When magnesium oxide [Fm-3m, No. 225] is calculated with PBE+D3, the electron effective mass m* is 0.35 m₀.
When body-centered cubic vanadium is calculated with PW91, the electronic density of states near the Fermi level (within about 0.4 eV) is 1.635 states/eV per atom.
We ran DFT (PBEsol) on GaAlN<sub>2</sub> (gallium aluminum nitride) [P3m1, No. 156] and found that its lattice parameter a is 3.148 Å, its c-axis length is 5.100 Å, its density is 4.731 g/cc and its average nearest-neighbour interatomic distance is 1.910 Å.
When a (001)-oriented γ-TaNO surface (19.3 Å thick film) is calculated with DFT (PBE), the E<sub>vac</sub> − E<sub>CBM</sub> is 4.3 eV.
We ran DFT (r2SCAN) on K<sub>3</sub>Lu(BO<sub>3</sub>)<sub>2</sub> [Pnnm, No. 58] and found that its E<sub>f</sub> is -2.7 eV per atom.
We ran DFT (PBEsol) on SrCaP (strontium calcium phosphide) [R3m, No. 160] and found that its atomic volume is 37 Å³ per atom.
When TlYSe<sub>2</sub> (thallium yttrium selenide) [R-3m, No. 166] is calculated with DFT (r2SCAN), the E<sub>f</sub> is -1.6 eV per atom.
When Zn<sub>2</sub>I<sub>3</sub>Br [C2, No. 5] is calculated with hybrid DFT (HSE06), the calculated smallest valence-to-conduction band separation at the same k-point is 4.02 eV.
We ran r2SCAN+U on Ag<sub>3</sub>U<sub>4</sub>O<sub>13</sub> (silver uranium oxide) [Amm2, No. 38] and found that its density is 7.19 g/cc, its energy relative to competing phases is 44 meV/atom and its total DOS at the Fermi energy is 0.03 per eV per atom.
When In<sub>2</sub>AlP<sub>2</sub>Sb [I-4m2, No. 119] is calculated with PET-OMAD-S (machine-learned potential), the lowest optical phonon frequency at Γ (imaginary shown as negative) is 35.21 1/cm, the direction-averaged lattice contribution to the thermal conductivity at 300 K is 10.23 W/m-K, the κ<sub>L</sub> (⊥ c, 300 K) is 12.48 W/m-K and the orientation-averaged phonon thermal conductivity at 300 K for isotopically pure material is 10.26 W/m-K.
When a neutral Cd vacancy (site 2 of 2) in Cd3MgS2Se2 [Cmm2] (32-atom cell) is calculated with DFT (PBEsol) (remark: doubtful: the moment doesn't fit the electron count, so bands are partly filled on this k-mesh), the total spin magnetic moment of the cell is 0.889 μB and the maximum atom-resolved spin moment is 0.160 μB.
When hcp scandium is calculated with DFT (r2SCAN), the electronic density of states near the Fermi level (within about 0.2 eV) is 1.934 states/eV per atom and the mean Fermi speed is 2.358 10⁵ m/s.
We ran r2SCAN+D4 on AlB<sub>2</sub>P<sub>2</sub>As [I-4m2, No. 119] and found that its atomic volume is 15 Å³ per atom.
We ran r2SCAN+U on K<sub>2</sub>FeF<sub>5</sub> (potassium iron fluoride) [C2/m, No. 12] and found that its density is 3.19 g/cc and its energy relative to competing phases is -18 meV/atom. Experimentally, K2FeF5 (orthorhombic, Pn2_1a, Pna21) has a density of 3.16 g/cm³ (measured density).
We ran DFT (PBEsol) on intermetallic CuMgPdSn [F-43m, No. 216] (remark: without LO-TO splitting) and found that its highest phonon wavenumber at q = 0 (without LO–TO splitting) is 245 1/cm.
When MnFe2P [I-4] is calculated with DFT (PBE), the E<sub>f</sub> is -0.4 eV per atom.